Computed values

Q: What does r²SCAN+rVV10 give for RbHgRhCl6 [No. 149]?
A: The in-plane (ab) hole effective mass is 6.6 m₀ and the hole eff. mass (c direction) is 13 m₀.

Q: What does r²SCAN+U give for ZnCoP2O7 [No. 5]?
A: The effective mass of holes at an angle of 19° to [101] is 6.3 m₀, the mh* along b is 11 m₀ and the effective mass of holes at an angle of 2° to [10−1] is 27 m₀.

Task: estimate the DFT (r2SCAN) result for Ba2CuAmO6 [I4/mmm].
Answer: in-plane (ab) hole effective mass 8.0 m₀

Q: What does r²SCAN+rVV10 give for C6H4N2S2 [No. 14]?
A: The mh* along a is 1.1 m₀ and the mh* along b is 12 m₀.

Task: estimate the r²SCAN+rVV10 result for C8H12N6O6 [No. 14].
Answer: mh* along a 1.7 m₀

Task: estimate the r²SCAN+rVV10 result for Mg3SnTe4 [No. 13].
Answer: effective mass of holes at an angle of 7° to [10−1] 0.36 m₀, effective mass of holes at an angle of 7° to [101] 0.41 m₀ and mh* along b 0.78 m₀

Q: What does r²SCAN+rVV10 give for C8H9ClO2 [No. 62]?
A: The hole eff. mass (c direction) is 1.9 m₀, the mh* along a is 2.4 m₀ and the mh* along b is 4.9 m₀.

Q: What does DFT (r2SCAN) give for YAgSe2 [P212121]?
A: The mh* along b is 0.46 m₀, the hole eff. mass (c direction) is 0.61 m₀ and the mh* along a is 0.85 m₀.

Task: estimate the DFT (r2SCAN) result for Sn(SO4)2 [No. 14].
Answer: m* of holes at 9° from the normal to (100) 14 m₀ and mh* along b 24 m₀

Q: What does DFT (r2SCAN) give for Tl2CuZnF6 [No. 139]?
A: The in-plane (ab) hole effective mass is 6.2 m₀ and the hole eff. mass (c direction) is 1.4 m₀.

Q: What does r²SCAN+rVV10 give for TlYSiS4 [No. 11]?
A: The mh* along b is 0.61 m₀, the valence-band hole effective mass at an angle of 11° to the reciprocal axis c* is 2.5 m₀ and the mh* (11° from a) is 3.8 m₀.

Task: estimate the r²SCAN+U+rVV10 result for Rb2V3Cl8 [No. 12].
Answer: mh* along b 7.2 m₀

Q: What does r²SCAN+U give for MnFeSi2O6 [C2/c]?
A: The effective mass of holes at an angle of 10° to [10−1] is 12 m₀, the mh* along b is 17 m₀ and the effective mass of holes at an angle of 24° to [101] is 18 m₀.

Q: What does r²SCAN+rVV10 give for TeSe2 [No. 1]?
A: The effective mass of holes at an angle of 25° to [110] is 0.40 m₀, the effective mass of holes at an angle of 4° to [011] is 1.8 m₀ and the effective mass of holes at an angle of 21° to [1−10] is 2.0 m₀.

Task: estimate the r²SCAN+U+rVV10 result for CoWTeO6 [No. 18].
Answer: mh* along b 2.9 m₀, mh* along a 3.1 m₀ and hole eff. mass (c direction) 29 m₀

Task: estimate the r²SCAN+rVV10 result for C34H42Si4 [No. 2].
Answer: effective mass of holes at an angle of 3° to [1−10] 3.1 m₀ and m* of holes at 27° from the normal to (100) 6.2 m₀

Task: estimate the r²SCAN+rVV10 result for C15H9ClO [No. 4].
Answer: mh* along a 1.7 m₀

Task: estimate the DFT (r2SCAN) result for Rb2K2IrO4 [No. 12].
Answer: mh* along b 6.6 m₀

Task: estimate the r²SCAN+U result for CeNiUO6 [No. 163].
Answer: in-plane (ab) hole effective mass 5.7 m₀ and hole eff. mass (c direction) 14 m₀

Task: estimate the DFT (r2SCAN) result for BaAsO2Cl [No. 63].
Answer: hole eff. mass (c direction) 2.4 m₀ and mh* along a 2.9 m₀

Q: What does DFT (r2SCAN) give for Cs2CuF4 [Cmce]?
A: The mh* along b is 5.5 m₀ and the hole eff. mass (c direction) is 5.5 m₀.

Q: What does r²SCAN+U give for CsNi(SeO4)2 [No. 148]?
A: The in-plane (ab) hole effective mass is 11 m₀ and the hole eff. mass (c direction) is 34 m₀.

Task: estimate the r²SCAN+rVV10 result for TbAgTe2 [No. 113].
Answer: in-plane (ab) hole effective mass 0.51 m₀ and hole eff. mass (c direction) 0.36 m₀

Task: estimate the r²SCAN+rVV10 result for Rb3NaAg2As2 [Pm].
Answer: effective mass of holes along c* 2.2 m₀, mh* along b 3.1 m₀ and mh* along a 6.8 m₀

Q: What does r²SCAN+rVV10 give for C17H19NO2 [No. 4]?
A: The hole effective mass perpendicular to the bc plane is 4.6 m₀, the hole eff. mass (c direction) is 13 m₀ and the mh* along b is 15 m₀.

Task: estimate the DFT (r2SCAN) result for In(NO3)3 [No. 9].
Answer: hole eff. mass (c direction) 3.2 m₀ and mh* along b 36 m₀

Q: What does r²SCAN+rVV10 give for AgInSnTe4 [No. 82]?
A: The in-plane (ab) hole effective mass is 0.43 m₀ and the hole eff. mass (c direction) is 0.55 m₀.

Task: estimate the DFT (r2SCAN) result for NaPbAlF6 [P-31c].
Answer: in-plane (ab) hole effective mass 1.8 m₀ and hole eff. mass (c direction) 1.0 m₀

Task: estimate the r²SCAN+rVV10 result for Ba(OH)I·4H2O [No. 2].
Answer: valence-band hole effective mass at an angle of 15° to the reciprocal axis c* 1.0 m₀ and mh* (15° from a) 12 m₀

Task: estimate the DFT (r2SCAN) result for K3ScNb2O8 [No. 164].
Answer: in-plane (ab) hole effective mass 3.0 m₀ and hole eff. mass (c direction) 3.9 m₀

Task: estimate the DFT (r2SCAN) result for GeSi15 [P-1].
Answer: valence-band hole effective mass at an angle of 11° to c 0.32 m₀, hole mass 21° off the (010) normal 0.32 m₀ and mh* (37° from a) 0.33 m₀

Task: estimate the r²SCAN+rVV10 result for K4AgAt3 [No. 65].
Answer: hole eff. mass (c direction) 0.75 m₀, mh* along b 4.5 m₀ and mh* along a 8.7 m₀